Calculated properties

With PBEsol+DMFT, we obtain for Si4Ti3 in I4/mmm a linear specific heat coefficient γ of 19.607 mJ/(mol K²). With PBEsol+DMFT, we obtain for CoFeTi3Zn in I4/mmm a linear specific heat coefficient γ of 18.222 mJ/(mol K²). With r²SCAN, we obtain for Ce5PuN6 in C2/m a distance to the convex hull of 11 meV atom⁻¹, an energy of cohesion of 5.99 eV/atom, a DOS at E_F of 0.83 per eV per atom, a γ_band of 23.5 mJ/(mol K²), a ρ of 8.80 g/cc and a formation enthalpy with spin-orbit coupling of -1.681 eV/atom. With r²SCAN, we obtain for Cu6Mg12Rh in Im-3 a distance to the convex hull of 80 meV atom⁻¹, an energy of cohesion of 2.67 eV/atom, a DOS at E_F of 0.25 per eV per atom, a γ_band of 11.4 mJ/(mol K²) and a ρ of 3.90 g/cc. With r²SCAN+rVV10, we obtain for amorphous Si84Al10Mg6 oxide (remark: a learned potential made the glass) a phonon entropy at 300 K of 1.71 k_B per atom and a zero-point energy per atom of 102 meV atom⁻¹. With PBEsol+DMFT, we obtain for TiAl (titanium aluminide) in Pmma a linear specific heat coefficient γ of 6.112 mJ/(mol K²). Experiment gives Y2O3 (Ia-3) a heat capacity of 102.4 J/(mol K) (298.26 K). Calculations on cubic yttrium oxide (Y2O3) with r²SCAN, harmonic, at constant volume yield a r²SCAN-calculated harmonic lattice heat capacity C_v at 298 K of 100.5 J/(mol K). Calculations on Sc3Pd2Ag in P4/mmm with PBEsol+DMFT yield a linear specific heat coefficient γ of 10.434 mJ/(mol K²). Calculations on CNbV2 in Cmcm with r²SCAN, harmonic, at constant volume yield a r²SCAN-calculated harmonic lattice heat capacity C_v at 298 K of 80.8 J/(mol K). Calculations on AsBiHg in R3m with r²SCAN+rVV10 yield a distance to the convex hull of 104 meV atom⁻¹, an energy of cohesion of 2.04 eV/atom, a DOS at E_F of 0.17 per eV per atom, a γ_band of 1.20 mJ/(mol K²), a ρ of 9.11 g/cc and a formation enthalpy with spin-orbit coupling of 0.123 eV/atom. With PBEsol+DMFT, we obtain for Al2Co2CuHfIr2 in P-4m2 a linear specific heat coefficient γ of 9.088 mJ/(mol K²). Experimentally, CaFe2O4 (Pnma) has a standard entropy of 145.18 J/(mol K) (298 K). With a learned potential, harmonic, on a structure that the potential relaxed and DFT didn't, we obtain for CaFe2O4 (calcium ferrite) in Cmcm a MLIP ratio of the top to the bottom of the first phonon gap (1 if gapless) of 1, a zero-point energy from a machine-learned potential of 64.2 meV atom⁻¹ and a vibrational entropy at 298 K by a learned potential of 125.3 J/(mol K). Calculations on Co2Ru2GeSi in P4mm with PBEsol+DMFT yield a linear specific heat coefficient γ of 35.928 mJ/(mol K²). Calculations on N3Sc2Y in Immm with r²SCAN yield a vibrational contribution to the entropy at 50 K of 2.4 J/(mol K), a vibrational contribution to the entropy at 100 K of 18.6 J/(mol K), a vibrational contribution to the entropy at 200 K of 65.4 J/(mol K), a vibrational contribution to the entropy at 298 K of 108.0 J/(mol K), a vibrational contribution to the entropy at 600 K of 199.8 J/(mol K) and a vibrational contribution to the entropy at 1000 K of 273.0 J/(mol K). With r²SCAN, we obtain for Ga3Rb in I-4m2 a vibrational contribution to the entropy at 50 K of 26.0 J/(mol K), a vibrational contribution to the entropy at 100 K of 68.8 J/(mol K), a vibrational contribution to the entropy at 200 K of 128.0 J/(mol K), a vibrational contribution to the entropy at 298 K of 166.0 J/(mol K), a vibrational contribution to the entropy at 600 K of 234.4 J/(mol K) and a vibrational contribution to the entropy at 1000 K of 284.8 J/(mol K). Calculations on MgCoNiAl in F-43m with r²SCAN yield a distance to the convex hull of 83 meV atom⁻¹, an energy of cohesion of 3.95 eV/atom, a DOS at E_F of 0.28 per eV per atom, a γ_band of 2.68 mJ/(mol K²) and a ρ of 5.59 g/cc. With PBEsol+DMFT, we obtain for B2 TiPt in Pm-3m a linear specific heat coefficient γ of 7.440 mJ/(mol K²). Calculations on amorphous Al50Ti50 oxide with r²SCAN+rVV10 (remark: a learned potential made the glass) yield a phonon entropy at 300 K of 1.77 k_B per atom and a zero-point energy per atom of 82.8 meV atom⁻¹. With r²SCAN, we obtain for BaPdPtAs2 in I4/mmm a distance to the convex hull of 10 meV atom⁻¹, an energy of cohesion of 4.40 eV/atom, a DOS at E_F of 0.39 per eV per atom, a γ_band of 4.55 mJ/(mol K²), a ρ of 9.25 g/cc and a formation enthalpy with spin-orbit coupling of -0.881 eV/atom. Calculations on Mn2O9Sr3Tc in P-3m1 with r²SCAN+U yield a distance to the convex hull of 11 meV atom⁻¹, a DOS at E_F of 0.29 per eV per atom, a γ_band of 10.2 mJ/(mol K²) and a ρ of 5.75 g/cc. With r²SCAN+U, we obtain for CaNiO4Y in I4mm a distance to the convex hull of 59 meV atom⁻¹, a DOS at E_F of 0.12 per eV per atom, a γ_band of 2.03 mJ/(mol K²) and a ρ of 5.19 g/cc. With r²SCAN, we obtain for Gd5Y3O12 in I212121 a vibrational contribution to the entropy at 50 K of 28 J/(mol K), a vibrational contribution to the entropy at 100 K of 108 J/(mol K), a vibrational contribution to the entropy at 200 K of 288 J/(mol K), a vibrational contribution to the entropy at 298 K of 440 J/(mol K), a vibrational contribution to the entropy at 600 K of 752 J/(mol K) and a vibrational contribution to the entropy at 1000 K of 998 J/(mol K). With r²SCAN, we obtain for B2MgNi5 in Immm a distance to the convex hull of 86 meV atom⁻¹, an energy of cohesion of 4.91 eV/atom, a DOS at E_F of 0.44 per eV per atom, a γ_band of 8.24 mJ/(mol K²) and a ρ of 6.80 g/cc. With r²SCAN, we obtain for TmCo4B4 in P42/nmc a distance to the convex hull of 0.0 meV atom⁻¹, a DOS at E_F of 0.34 per eV per atom, a γ_band of 7.20 mJ/(mol K²), a ρ of 8.76 g/cc and a total magnetic moment without the 4f contribution of 0.00 μB per formula unit.